First-principles data

Hg2Cd3S3Te2 (space group Cm) by DFT (r2SCAN) => cell volume 586.0 Å³, number of formula units Z 2
NaCl-type indium monophosphide by DFT (PBEsol) => conventional cell volume 162.6 Å³, number of atoms in the cell 8
NiB4 (space group R-3m) by DFT (r2SCAN) => cell volume (hexagonal axes, Z = 3) 109.1 Å³
ScGe2GaS5 (space group P3m1) by rVV10 => unit-cell volume 186.2 Å³, number of formula units Z 1
Hf3AlN (space group Cmcm) by DFT (r2SCAN) => unit cell volume (Z = 4) 332.4 Å³
KNa2H3F6 (space group C2/m) by DFT (r2SCAN) => volume of the conventional unit cell 314.6 Å³, number of formula units Z 2
zirconium tungstate (space group P-3m1) by rVV10 (remark: doubtful: two programs disagree under rVV10) => unit-cell volume 176.8 Å³, number of atoms in the cell 11, volume per atom 16.08 Å³
ScGa3N4 (space group P-6m2) by MACE-MPA-0 (machine-learned potential) => volume of the unit cell 93.96 Å³, number of formula units Z 1
Sc4SeSTe4 (space group Pm) by PET-OMAD-S+D3(BJ) (machine-learned potential) => unit cell volume (10 atoms) 250.6 Å³, volume per atom 25.06 Å³
NbWMo2 (space group Cmm2) by PET-MAD-S 1.6 (machine-learned potential) => volume of the unit cell 130.7 Å³, number of atoms in the cell 8
Tl4Pb3P4S15 (space group P1) by DFT (r2SCAN) => cell volume (Z = 1) 719.7 Å³
Y3In2GaN6 (space group P4mm) by DFT (r2SCAN) => cell volume (Z = 1) 160.1 Å³